DFT results

compound & symmetry & functional & result & measured \\
\hline
tetragonal SrSi$_{2}$ & - & r2SCAN & incompressibility 58 GPa & SrSi2 (SrSi2 type, P4332): bulk modulus = 50.3 GPa \\
GdCrTeO6 & P-31c & r2SCAN+U & hull distance 0.0 meV atom⁻¹; volumetric mass density 6.35 g cm⁻³; formation energy E$_{f}$ calculated with spin–orbit coupling (SOC) -2.369 eV atom⁻¹ & - \\
monoclinic Zr$_{2}$ZnAl$_{2}$ & No. 12 & r2SCAN & incompressibility 113 GPa & - \\
tetragonal Mg$_{5}$IrAg$_{4}$ & No. 123 & r2SCAN & real relative permittivity (n² − k²) at 633 nm -12; imaginary permittivity ε″ at 633 nm 15 & - \\